MgGeF4 (Amm2) by PET-MAD-S 1.6 (machine-learned potential) => lowest optical-branch frequency at the BZ center (negative for an imaginary mode) -84.41 cm⁻¹
Cs2RbAg3Sb2 (R-3m, rhombohedral) by r2SCAN+rVV10 shifted to the HSE06 gap => RI at 589 nm (polarization ⊥ c) 3.42, refractive index along the c axis at 589 nm 3.53
Mg14CoMnO16 (P4/mmm, tetragonal), T = 300 K by r2SCAN+U => median phonon mean free path for heat conduction 160 nm, median v_g (heat carriers) 5.8 km s⁻¹, κ-weighted median phonon relaxation time 27 ps
CaZnSn (P63mc), at 1 GPa by HSE => lowest optical-branch frequency at the BZ center (negative for an imaginary mode) 91.65 cm⁻¹
ScInTeSe (R3m, rhombohedral) by r2SCAN+rVV10 => DOS(E_F) (with SOC) 0.03 per eV per atom
Ga2B2As3Sb (R3m, rhombohedral) by MACE-MPA-0 (machine-learned potential) => lowest optical-branch frequency at the BZ center (negative for an imaginary mode) 50.53 cm⁻¹
MnSi2 (P6422) by GGA-PBEsol => lowest optical-branch frequency at the BZ center (negative for an imaginary mode) 105.1 cm⁻¹
Sr2FeF7 (P21/c), at 300 K by r2SCAN+U => cubic anharmonic force as a percentage of the harmonic force at classical thermal displacements 19, percent of heat-carrying phonon scattering due to four-phonon processes 9, Wigner coherence term as a percentage of total κ_L 37
film of Ir(111) on BaO-terminated BaTiO3(001) by r2SCAN+rVV10 => interfacial distance 3.37 Å
BaGaH5 (P21) by r²SCAN (remark: signs depend on the cell's orientation) => NLO coefficient d23 1.25 pm/V, NLO coefficient d22 0.85 pm/V, NLO coefficient d16 0.04 pm/V, NLO coefficient d14 0.00 pm/V
Ba2ScGeS5 (Cmc21) by r2SCAN+rVV10 => number of electrons in occupied 5p states per Ba atom 6.0, occupied Ba 5p band center relative to the Fermi level -13.65 eV, number of electrons in occupied 3d states per Sc atom 1.6, number of electrons in occupied 4s states per Ge atom 1.5, occupied Ge 4s band center relative to the Fermi level -9.47 eV, number of electrons in occupied 4p states per Ge atom 2.2
pentahydroborite (CaB2O(OH)6·2H2O) by r2SCAN+rVV10 => elastic tensor component C44 20.5 GPa, elastic tensor component C55 26.0 GPa, elastic tensor component C66 25.0 GPa, elastic tensor component C14 -1.7 GPa, elastic tensor component C15 2.1 GPa, elastic tensor component C16 -1.4 GPa
YPdAu (I4mm, tetragonal) by r²SCAN => L* 66, CIELAB red-green coordinate a* 5, CIELAB b* -5, C*_ab 7
YbAgSn (P-6m2) by r²SCAN => modulus of elasticity in shear 38 GPa, modulus of elasticity 94 GPa
RbCrGeS3 (P2_1/m, monoclinic) by r²SCAN => effective density of states for holes at T = 300 K 6.4e+19 cm⁻³, spacing between the uppermost valence band and the next one of like spin 0.86 eV, ΔE to VB top of opposite spin 0.14 eV
BaFeAsO (P4/nmm, tetragonal) by r²SCAN => position of the reflectivity dip 530 nm, reflectance R(λ_dip) 20 %